Calculated properties

| compound | space group | case | theory | result |
|---|---|---|---|---|
| rhombohedral Li2LaNpO6 | R-3 | Np-237 Moessbauer spectrometry | r²SCAN | isomer shift against NpAl2 (Np) -84 mm/s; quadrupole coupling (Np) 20.00 mm/s; field gradient Vzz (Np) 10.2 ×10²¹ V/m²; field gradient's asymmetry (Np) 0.00 |
| rhombohedral RbNpSe2 | R-3m | Np-237 Moessbauer spectrometry | r2SCAN+rVV10 | isomer shift against NpAl2 (Np) 24 mm/s |
| Na3BiNp2Se6 | C2/m | 237Np Mössbauer spectrum | r2SCAN+rVV10 | isomer shift against NpAl2 (Np) 24 mm/s |
| monoclinic Rb3UNp2S6 | C2/m | Np-237 Moessbauer spectrometry | r2SCAN+rVV10 | isomer shift against NpAl2 (Np) 23 mm/s |